DFT results

PBEsol predicts that MgGa₂S₂Te₂ (space group C2) has a formation energy from the elements of -0.66 eV atom⁻¹.
r2SCAN predicts that Y₄Mg₃Al (space group R3̄m) has a volume of 26.4 Å³ per atom.
PBEsol+DMFT at 600 K with a fixed double counting, paramagnetic gives Fe₇Ga₄Al₄ (space group P4̄3m) (double counting: fixed, bands: pbesol, kelvin: 600) a DMFT-calculated electronic gap of the paramagnet of 0.0 eV, a DFT+DMFT mass enhancement factor of 1.85, a Sommerfeld constant per formula unit calculated within DMFT of 89.6 mJ/(mol K²), a largest dynamically screened local magnetic moment along a single axis in the paramagnetic phase (DMFT) of 0.99 Bohr magnetons and a largest unscreened (instantaneous) local moment along one axis within DMFT of 1.89 Bohr magnetons.
r2SCAN gives BiB₃O₆ (space group Pca2₁) a NN B–O separation of 1.42 Å and a NN Bi–O separation of 2.29 Å.
r2SCAN predicts that GdOS (space group Cmce) has a calculated bandgap of 1.59 eV.
r2SCAN predicts that Hᵢ–P_Si in zircon (ZrSiO₄) has a metastable trap level E_t − E_v (+1/+2) of 4.70 eV, a metastable trap level E_t − E_v (0/+1) of 2.10 eV, a metastable trap level E_t − E_v (−1/0) of 5.29 eV and a metastable trap level E_t − E_v (−2/−1) of 4.70 eV.
r²SCAN+rVV10 with HSE06 band edges predicts that trigonal Sb₂Te(0001) on top of monoclinic Bi₂Se₃O₁₀(110) (remark: this method failed a lab check: a barrier's change between two metals on one substrate) has a Schottky barrier height for holes of 3.19 eV.
r²SCAN+rVV10 gives SrReF₆ (space group R3̄) (remark: doubtful: it includes the strain energy of another functional's geometry) a formation energy from the elements of -3.02 eV atom⁻¹.
r2SCAN predicts that CaCoCrVSe₆ (space group P1) has a calculated bandgap of 0.00 eV.
r²SCAN+rVV10 predicts that amorphous B49N27Si18C6 at 2.467 g/cm³ (remark: a learned potential made the glass) has a P of -1.1 GPa.
r2SCAN predicts that the (1 0 2) face of HgBeS₂ (space group I4̄2d) (S termination above Hg₂Be₂S₂) has a directionally averaged tensile surface stress of 0.1 N/m.
r2SCAN gives La₂PtGa₈ (space group P4/mmm) a mean Bader atomic volume of lanthanum of 21.3 Å³, a mean Bader atomic volume of platinum of 23.5 Å³ and a mean Bader atomic volume of gallium of 20.0 Å³.
r2SCAN gives CuMg₂AlSe₄ (space group I4̄2m) (at 600 K) an upper cut-off frequency enclosing 50% of the integrated spectral thermal conductivity κ(ω) for 100 nm grains of 43 cm⁻¹ and an upper cut-off frequency enclosing 90% of the integrated spectral thermal conductivity κ(ω) for 100 nm grains of 114 cm⁻¹.
r²SCAN+SOC predicts that positive charge carriers (holes) in BaAgVS₄ (space group P2₁/m) (remark: The undoped crystal's own electrons and holes change the coefficient by 10 μV/K or more up to 10¹⁸ per cm³ at 900 K, and the second set's often at heavier doping and lower temperature too. Those values hang on the gap, and on giving electrons and holes the same relaxation time. r2SCAN usually makes a gap too narrow) has a Seebeck coefficient α for a doping density of 1e+18/cm³ at 600 K of 704 uV/K, a Seebeck coefficient α for a doping density of 1e+19/cm³ at 600 K of 506 uV/K, a Seebeck coefficient α for a doping density of 1e+20/cm³ at 600 K of 311 uV/K and a Seebeck coefficient α for a doping density of 1e+21/cm³ at 600 K of 135 uV/K.
r2SCAN gives Ru₆Si (space group P6₃/m) a net magnetization of 0.00 Bohr magnetons per atom.
r2SCAN predicts that Ti2Nb3Mo4 (space group P-3m1) has a Drude plasma energy ħΩ_p of 4.81 eV, an rms Fermi velocity ⟨v_F²⟩^(1/2) of 3.74 ×10⁵ m/s, an interconnect figure of merit ρλ of 8.78 ×10⁻¹⁶ Ω m², an ω_p,min of 4.72 eV, a Drude plasma energy (maximum over directions) of 4.86 eV and a ρλ product along the best axis of 8.48 ×10⁻¹⁶ Ω m².